Simulation summary

At the r2SCAN meta-GGA level, Hf3RuCu2 (space group P4/mmm) shows a shear modulus of 64.0 GPa, a Young's modulus of 169 GPa, a Poisson ratio of 0.32, a density of 12.6 g/cm³, a hydrostatic bulk modulus of 158 GPa and a universal anisotropy index of 0.03.
At the r2SCAN meta-GGA level, a (10-10)-oriented TiFe6Ge6 surface (space group P6/mmm) (terminated by 2 Ge, with 4 Fe beneath) shows a work function of 4.58 eV.
According to r2SCAN+rVV10, tetragonal TiAlN2(001) [rock salt (100)] grown on rhombohedral InF3(11-20), fit 2 (remark: this method failed a lab check: work of separation) has a work of separation of 2.39 J/m².
At the r2SCAN meta-GGA level, YGa (space group Cmcm) shows a shear modulus of 49.4 GPa, a Young's modulus of 121 GPa, a Poisson ratio of 0.22, a density of 5.51 g/cm³, a hydrostatic bulk modulus of 72.2 GPa and a universal anisotropy index of 0.34.
At the r2SCAN meta-GGA level, TiPd8 (space group I4/mmm) shows a shear modulus of 60.3 GPa, a Young's modulus of 163 GPa, a Poisson ratio of 0.36, a density of 11.2 g/cm³, a hydrostatic bulk modulus of 189 GPa and a universal anisotropy index of 1.5.
At the r2SCAN+rVV10 shifted to the HSE06 gap level, K2Sc2ZrS6 (space group C2/m) shows a calculated onset above band gap of 0.74 eV, an onset of direct absorption at 10 per μm of 3.27 eV, a direct absorption at 589 nm of 0.00 per μm and an efficiency of an ideal solar cell 0.5 μm thick by direct absorption of 2.1 %.
At the HSE06 hybrid DFT level, Ca2CuF8 (space group C2/m) shows a magnetic moment of 0.09 μB per atom.
According to r2SCAN meta-GGA, K2LuIrO6 (space group Fm-3m) has a states at Fermi level with spin-orbit coupling of 0.44 per eV per atom and a cohesive energy with spin-orbit coupling of 4.83 eV/atom.
At the DFT (PBEsol) level, HfVSi (space group P4/nmm) (compare: elements) shows a volume in PBEsol of 15.54 Å³ per atom and a formation energy in PBEsol of -0.776 eV per atom.
According to r2SCAN meta-GGA, AuSc6Se5 (space group C2/m) has an elastic constant (C11) of 141 GPa, an elastic constant (C12) of 42.1 GPa, an elastic constant (C13) of 53.9 GPa, an elastic constant (C22) of 141 GPa, an elastic constant (C23) of 55.0 GPa and an elastic constant (C33) of 127 GPa.
According to r2SCAN meta-GGA, a (001)-oriented PbTi2O5 surface (space group Pmmn) (Pb-terminated, with 2 O and 2 Ti beneath) has an empty surface states below conduction bottom of 0.59 eV and a tensile surface stress averaged over directions of 1.0 N/m.
At the HSEsol level, cobalt monoboride (space group Pnma) shows a formation energy of -0.13 eV per atom.